DFT results

Formula & Space group & Functional & Result & experiment \\
\hline
VSr2O4F & P-1 & r2SCAN+rVV10 & calculated minimum direct band gap 4.28 eV & - \\
Ba2CeS4 & Pbam & r2SCAN+rVV10 & calculated minimum direct band gap 1.39 eV & - \\
MnGeO3 & I41/a & HSE06 hybrid DFT & calculated minimum direct band gap 2.60 eV; theoretical density 5.24 g/cm^3; ΔE vs. competing phases 35 meV/atom & MnGeO3 (orthopyroxene (enstatite type), Pbca): density = 4.777 g/cm³ (X-ray lattice constants) \\
Al3O4(OH) & Cc & HSE06 hybrid DFT & calculated minimum direct band gap 7.88 eV & - \\
La2GeI2 & R-3m & HSE06 hybrid DFT & calculated minimum direct band gap 0.79 eV & - \\
H3PO3 & Pna21 & HSE06 hybrid DFT & calculated minimum direct band gap 9.10 eV; calculated band gap with SOC 9.03 eV & - \\
SrSiAs2O8 & C2/m & r2SCAN meta-GGA & calculated minimum direct band gap 4.45 eV & - \\
EuLa2S4 & I-42d & HSE06 hybrid DFT & calculated minimum direct band gap 1.78 eV & - \\